Within r²SCAN, Ni4Pt intermetallic (Imma, no. 74) is found to have a distance between nearest nickel atoms of 2.31 Å and a shortest Ni–Pt distance of 2.51 Å.
Pd2InO4 (palladium indium oxide) (I4_1/a, no. 88) was studied in r²SCAN, where its plasma energy ħω_p equals 3.10 eV, its Fermi-surface rms average of vF equals 5.05 ×10⁵ m/s, its resistivity–mean free path product (ρλ) equals 27.4 ×10⁻¹⁶ Ω m², its minimum unscreened plasma frequency equals 0.43 eV, its plasma frequency along the direction where it is highest equals 3.79 eV and its electrical resistivity times electron mean free path (ρ·λ) for transport along the best axis equals 18.6 ×10⁻¹⁶ Ω m².
CsFeO2 (Pbca) was studied in r2SCAN+U, where its total magnetic moment per atom equals 0.00 Bohr magnetons per atom.
NaLiNiPO4F (P2_1/c, no. 14) was studied in r2SCAN+U shifted to the HSE06 gap, where its n(0) equals 1.61, its high-frequency relative permittivity equals 2.58, its 589 nm refractive index equals 1.62, its long-wavelength Δn equals 0.007, its birefringence Δn at 589 nm equals 0.008 and its Abbe number Vd equals 68.